First-principles data

Formula & Symmetry & Functional & Result \\
\hline
BaPtO3 & P6322 & DFT-PBEsol & unit cell volume (Z = 2) 169.3 Å³ \\
TaNb3Mo2 & P-3m1 & DFT-PBEsol & conventional cell volume (6 atoms) 99.89 Å³; volume per atom 16.65 Å³ \\
BaIr2P2 & I4/mmm & DFT-r2SCAN & unit cell volume 199.9 Å³; number of formula units Z 2; volume per atom 19.99 Å³ \\
CuAuSn & I4/mmm, #139 & DFT-PBE & unit-cell volume (12 atoms) 224.7 Å³ \\
BaSrNi4 & Immm & DFT-r2SCAN & unit-cell volume 248.2 Å³; number of atoms in the cell 12; volume per atom 20.68 Å³ \\
Rb₃Mg₂HgCl₉ & P3̄m1, #164 & r2SCAN+rVV10 & unit-cell volume 389.7 Å³; number of formula units Z 1 \\
GdAsO & Imm2, #44 & DFT-r2SCAN & volume of the unit cell (12 atoms) 229.0 Å³ \\
Ag2LaPtGa & I4mm & rVV10 & cell volume V (Z = 2) 217.5 Å³ \\
La₃B₂N₄ & Immm, #71 & r2SCAN+rVV10 & cell volume V (Z = 2) 254.3 Å³; volume per atom 14.13 Å³ \\
silyl bromide (SiH₃Br) & P2₁/c, #14 & r2SCAN+D4 & cell volume V 346.2 Å³; number of formula units Z 4; volume per atom 17.31 Å³ \\
HfSnS₄ & P2/m, #10 & PET-OMat-S+D3(BJ) (machine-learned potential) & cell volume V (6 atoms) 133.2 Å³ \\
Sc₂InAlN₄ & R3m, #160 & DFT-PBEsol & cell volume V (hexagonal axes) 259.9 Å³; number of atoms in the cell 24 \\
Ta5Co8Ga3 & Pm-3m & DFT-r2SCAN & conventional cell volume (16 atoms) 214.2 Å³; volume per atom 13.39 Å³ \\
BaSrZnBi₂ & Cmc2₁, #36 & MACE-MPA-0 (machine-learned potential) & conventional cell volume (20 atoms) 721.3 Å³ \\
Cd₄As₂IF & I4̄2m, #121 & r2SCAN+rVV10 & conventional cell volume 429.8 Å³; number of formula units Z 2 \\
Ge₇SiAs₈Se₈ & C2/c, #15 & r2SCAN+rVV10 & unit cell volume 2455 Å³; number of formula units Z 4 \\
Sr₂Mo₃O₈ & P6₃mc, #186 & r2SCAN+U & volume of the unit cell (26 atoms) 352.0 Å³ \\
FeTi₂S₄ & Fd3̄m, #227 & DFT-PBEsol & conventional cell volume (56 atoms) 959.1 Å³ \\
Tb₃NS₃ & Pnma, #62 & r2SCAN+rVV10 & unit cell volume 586.0 Å³; number of atoms in the cell 28 \\
ZrPtCu₂ & P4/mmm, #123 & SCAN & conventional cell volume 60.13 Å³; number of atoms in the cell 4 \\
Co3Ga16 & Ccce & DFT-r2SCAN & cell volume V 1183 Å³; number of atoms in the cell 76; volume per atom 15.57 Å³ \\
Al₅P₃NSb & R3m, #160 & DFT-HSE06 & cell volume (hexagonal axes) 595.6 Å³; number of formula units Z 3 \\
Li₂FeCrS₄ & P2/m, #10 & DFT-r2SCAN & cell volume V (Z = 1) 127.8 Å³; volume per atom 15.97 Å³ \\
PdTa₂O₆ & Cmmm, #65 & SevenNet-0 (machine-learned potential) & conventional cell volume 447.5 Å³; number of atoms in the cell 36 \\
LuNiSn₄ & Cmcm, #63 & DFT-PBEsol & unit-cell volume (24 atoms) 527.0 Å³ \\
HgInGaO₄ & Imma, #74 & DFT-r2SCAN & conventional cell volume (Z = 4) 360.6 Å³; volume per atom 12.88 Å³ \\
MgCdZn₂S₄ & P3m1, #156 & DFT (LDA) & volume of the unit cell 336.7 Å³; number of atoms in the cell 16 \\
In₃AlP₃As & Amm2, #38 & r2SCAN+SOC & volume of the conventional unit cell 399.3 Å³; number of formula units Z 2 \\
SrNi₂Ge₂ & I4/mmm, #139 & DFT-r2SCAN & unit cell volume (Z = 2) 178.3 Å³ \\
Nd₈CdS₉F₈ & I4/mmm, #139 & DFT-r2SCAN & unit-cell volume 951.6 Å³; number of formula units Z 2; volume per atom 18.30 Å³ \\
NbSe₂Br₂ & P1̄, #2 & SevenNet-l3i5+D3(BJ) (machine-learned potential) & volume of the unit cell (Z = 2) 256.5 Å³ \\
Rb2PbF2Cl2 & I4/mmm & DFT-r2SCAN & volume of the conventional unit cell (Z = 2) 388.4 Å³ \\